First-principles data

According to BEEF-vdW, CuRh$_{5}$Fe$_{2}$ [I4/mmm, No. 139] has a unit cell volume of 218.9 Å³, a number of formula units Z of 2 and a volume per atom of 13.68 Å³.